First-principles data

Task: estimate the r2SCAN with spin–orbit coupling result for Pd2Sc2O7 in Fd-3m.
Answer: n_i at 900 K 1.6e+16 per cm³

Q: What does LDA give for a v(Ag) (q = 0) center in silver gallium ditelluride in P-4m2, No. 115 (vs. pure elements, 32 atoms/cell)?
A: The E_f is 0.0 eV.

Q: What does r²SCAN give for AgSiF6 in P-1, No. 2?
A: The formation energy from the elements is -2.6 eV atom⁻¹.

Task: estimate the r2SCAN+U+rVV10 result for Ti2I3Br in Pmn21.
Answer: mean Ti Bader volume 13.5 Å^3, mean I Bader volume 44.4 Å^3 and mean Br Bader volume 37.2 Å^3

Q: What does r2SCAN+rVV10 give for zirconium molybdenum carbide (Zr2Mo2C3) in R-3m, No. 166?
A: The mean atomic volume is 13 Å³ per atom.

Q: What does r2SCAN+rVV10 give for C6H8MnO4S2 in P21212?
A: The maximum phonon frequency is 3096 cm⁻¹, the ω_LO,max at Γ is 3096 cm⁻¹, the average phonon frequency is 1004 cm⁻¹, the Debye temperature from the mean lattice vibrational frequency is 1925 K, the largest gap in the vibrational density of states (VDOS) is 1364 cm⁻¹ and the ZPE is 186.7 meV atom⁻¹.

Task: estimate the PET-OMAD-S (machine-learned potential) result for bismuth tin telluride (Bi4SnTe4) in C2/m, No. 12.
Answer: arithmetic mean of the Voigt and Reuss shear moduli 12.92 GPa, isotropic Young's modulus in the Voigt–Reuss–Hill (VRH) scheme 32.63 GPa, isotropic Poisson ratio (VRH) 0.262, longitudinal sound velocity v_l (polycrystalline) 2.231 km s⁻¹, aggregate shear-wave velocity V_S 1.266 km s⁻¹ and Debye characteristic temperature from elastic data 130.0 K

Task: estimate the GGA-PBEsol result for orthorhombic nickel monogermanide in Pnma, No. 62.
Answer: mean energy for a set of vacant lattice sites 1.33 eV

Q: What does r2SCAN+rVV10 give for W3MoSe4S4 in P-6m2 (at 300 K)?
A: The median phonon group velocity (heat-carrying modes, κ_max direction) is 2.4 km s⁻¹ and the τ_median of heat carriers along the axis of largest κ is 56 ps.

Q: What does rVV10 give for C5H4N2O3S2 in P-1, No. 2 (remark: doubtful)?
A: The hole effective mass m_h* harmonically averaged over directions is 1.866 m₀.

Task: estimate the PET-OMAD-S (machine-learned potential) result for Nb8Ni3Ru in C2/m (-3% biaxial strain in the (001) plane) (remark: without LO-TO splitting).
Answer: highest-frequency Γ mode without LO–TO splitting 267 cm⁻¹

Task: estimate the r2SCAN+rVV10 result for AuAsSe in Cm, No. 8.
Answer: DOS(E_F) 0.16 per eV per atom